r2SCAN meta-GGA predicts that Ca₆Au₂Pb intermetallic [Immm, no. 71] has a net magnetic moment of 0.00 μB per formula unit.
r²SCAN+rVV10 gives K₂AgNbS₄ (potassium silver niobium sulfide) [Fddd, no. 70] a total spin moment per formula unit of 0.00 μB.
r²SCAN+rVV10 predicts that Ba₂ZrTiO₆ (barium zirconium titanium oxide) [Fm3̄m, no. 225] has a net moment per formula unit of 0.00 μB.
r²SCAN+U gives PdCrF6 [I4/m] a total spin moment per formula unit of 4.0 μB.
r2SCAN meta-GGA predicts that Fe₄RhPt₄B (iron rhodium platinum boride) [P1, no. 1] has a total magnetic moment of 13.60 μB/formula unit.
r²SCAN+D4 gives As₄O₂S₃ [P2₁/m, no. 11] a net moment per formula unit of 0.00 μB.
r2SCAN meta-GGA predicts that Ce6Pa4O19 [Cm] has a total spin moment per formula unit of 6.00 μB.
r2SCAN meta-GGA predicts that ZrPtCuIn intermetallic [F4̄3m, no. 216] has a magnetic moment of 0.00 μB per formula unit.
r²SCAN+rVV10 predicts that wurtzite MgTe [P63mc] has a magnetic moment per formula unit of 0.00 μB.
HSE06 hybrid DFT gives orthorhombic perovskite samarium scandate (remark: other calculations of this phase find no net moment) a magnetic moment per formula unit of 5.0 μB.
r²SCAN+rVV10 gives LaYS3 [Pnma] a net magnetic moment of 0.00 μB/formula unit.
r2SCAN meta-GGA predicts that Li₂BiSbO₆ [P2/c, no. 13] has a magnetic moment of 0.00 μB/formula unit.
r2SCAN meta-GGA predicts that Rh₃V₂O₁₀ (rhodium vanadium oxide) [P2₁/c, no. 14] (remark: the magnetic order is undecided) has a magnetic moment per formula unit of 1.00 μB.
r2SCAN meta-GGA predicts that Ti₆GaSb (titanium gallium antimonide) [Pm3̄, no. 200] has a magnetic moment per formula unit of 0.00 μB.
r2SCAN meta-GGA predicts that Y₁₆CoSi₃₁ (yttrium cobalt silicide) [Fmm2, no. 42] has a total spin moment per formula unit of 0.00 μB.
r²SCAN+rVV10 predicts that Tl₂TeCl₆ [Fm3̄m, no. 225] has a magnetic moment per formula unit of 0.00 μB.
r²SCAN+U predicts that CuMoO₄ (copper molybdate) [I4₁md, no. 109] has a total magnetic moment of 0.00 μB/formula unit.
r²SCAN+rVV10 predicts that Na₂PuTe₃ (sodium plutonium telluride) [C2/m, no. 12] has a net moment of 0.00 μB/formula unit.
HSEsol gives Sr₃Bi₂Si₃O₁₂ [P3̄, no. 147] a magnetic moment of 0.00 μB/formula unit.
r²SCAN+rVV10 gives Rh₂PdPtIn₂Sb₂ [P2/m, no. 10] a total spin moment per formula unit of 0.00 μB.
PBE+U predicts that VBi₂FeO₆ (vanadium bismuth iron oxide) [C2/c, no. 15] (remark: another spin order may be lower) has a magnetic moment of 5.0 μB per formula unit.
r2SCAN meta-GGA gives K₂MgBeP₂ (potassium magnesium beryllium phosphide) [Ibam, no. 72] a total magnetic moment per formula unit of 0.00 μ_B.
r²SCAN+rVV10 gives Rb₂YBiS₄ (rubidium yttrium bismuth sulfide) [R3̄m, no. 166] a magnetic moment per formula unit of 0.00 μB.
r2SCAN meta-GGA predicts that MgRhGa₂ intermetallic [Cmcm, no. 63] has a net magnetic moment of 0.00 μB/formula unit.